Calculations on Nb2HfC3 in #71 with DFT (r2SCAN) yield a conventional cell volume of 139.4 Å³, a number of formula units Z of 2 and a volume per atom of 11.62 Å³.
With r²SCAN+D3(BJ)-ATM, we obtain for SnGe2SiS8 in P-4 a conventional cell volume of 288.8 Å³ and a number of formula units Z of 1.
Calculations on Zn3Pt3Si2 in #47 with DFT-PBEsol yield a conventional cell volume of 111.7 Å³ and a number of atoms in the cell of 8.
With DFT (LDA), we obtain for rosiaite (lead metaantimonate) a conventional cell volume of 131.5 Å³, a number of atoms in the cell of 9 and a volume per atom of 14.61 Å³.
Calculations on plumbic oxide in #62 with DFT (r2SCAN) yield a conventional cell volume (Z = 4) of 160.0 Å³.
Calculations on B2S2Te9 in #5 with HSE06+D3(BJ) yield a conventional cell volume (Z = 2) of 697.8 Å³.
Calculations on HfSnO4 in #13 with hybrid DFT (HSE06) yield a conventional cell volume of 144.7 Å³ and a number of atoms in the cell of 12.
With DFT (r2SCAN), we obtain for Ta2W in #139 a conventional cell volume of 103.4 Å³ and a number of atoms in the cell of 6.
With DFT (r2SCAN), we obtain for Ba3AlN3 in #176 a conventional cell volume of 324.7 Å³ and a number of formula units Z of 2.
Calculations on BiSc3O6 in #14 with r²SCAN+rVV10 yield a conventional cell volume of 1007 Å³, a number of atoms in the cell of 80 and a volume per atom of 12.59 Å³.
Calculations on RbTbS2 in #166 with DFT (r2SCAN) yield a conventional cell volume (hexagonal axes) of 331.9 Å³ and a number of atoms in the cell of 12.
Calculations on La2Ag3Ga in Cm with vdW-DF2 (remark: doubtful) yield a conventional cell volume of 326.8 Å³, a number of formula units Z of 2 and a volume per atom of 27.23 Å³.
With DFT (r2SCAN), we obtain for TmNiAs in #216 a conventional cell volume of 218.2 Å³ and a number of atoms in the cell of 12.
With DFT-PBEsol, we obtain for La2TiInO6 in #148 a conventional cell volume (hexagonal axes, 30 atoms) of 389.8 Å³ and a volume per atom of 12.99 Å³.
With DFT-PBEsol, we obtain for ZnAu2SiS4 in #31 a conventional cell volume of 321.4 Å³ and a number of formula units Z of 2.
Calculations on In6PAs5 in P3m1 with DFT (LDA) yield a conventional cell volume of 323.2 Å³, a number of atoms in the cell of 12 and a volume per atom of 26.94 Å³.
Calculations on TaON in C2/m with DFT (r2SCAN) yield a conventional cell volume of 323.0 Å³ and a number of formula units Z of 8.
Calculations on LiTl2AlF6 in Fm-3m with DFT (r2SCAN) yield a conventional cell volume (Z = 4) of 539.6 Å³.
With HSEsol, we obtain for HfTaN in #129 a conventional cell volume (Z = 2) of 82.90 Å³.
With DFT (r2SCAN), we obtain for Ta2CuPdAl2 in C2/m a conventional cell volume (12 atoms) of 178.9 Å³.
With DFT-PBEsol, we obtain for Li2GaBO4 in I-4 a conventional cell volume of 142.6 Å³, a number of formula units Z of 2 and a volume per atom of 8.913 Å³.
With r²SCAN+U, we obtain for Sr2YFe2GaO7 in #9 a conventional cell volume (52 atoms) of 720.7 Å³.
Calculations on ordered Mg0.25Cd0.75Te0.25S0.75 in #8 with PET-MAD-S 1.6 (machine-learned potential) yield a conventional cell volume (16 atoms) of 430.2 Å³ and a volume per atom of 26.89 Å³.
With MACE-MPA-0 (machine-learned potential), we obtain for WPdNi2Ge2 in #99 a conventional cell volume of 82.28 Å³ and a number of formula units Z of 1.
With r²SCAN+rVV10, we obtain for La4AsS3 in I4/mmm a conventional cell volume of 420.8 Å³ and a number of formula units Z of 2.
Calculations on Sn2SeS in #160 with DFT (r2SCAN) yield a conventional cell volume (hexagonal axes) of 320.4 Å³ and a number of formula units Z of 3.
Calculations on PdB in #63 with DFT (r2SCAN) yield a conventional cell volume of 83.33 Å³, a number of formula units Z of 4 and a volume per atom of 10.42 Å³.
With DFT (r2SCAN), we obtain for Cs20As4PoS15F8 in #8 a conventional cell volume (96 atoms) of 3534 Å³.
Calculations on Ni2InAuSn2 in #115 with DFT-PBEsol yield a conventional cell volume (6 atoms) of 110.9 Å³.
Calculations on Nb3WSe4S4 in #1 with PBE+D3(BJ) yield a conventional cell volume of 474.1 Å³ and a number of atoms in the cell of 24.
Calculations on CaAl2Si2 in #164 with DFT (r2SCAN) yield a conventional cell volume (Z = 1) of 105.3 Å³ and a volume per atom of 21.07 Å³.
Calculations on Nb3Se2 in #139 with optB86b-vdW yield a conventional cell volume of 194.7 Å³ and a number of formula units Z of 2.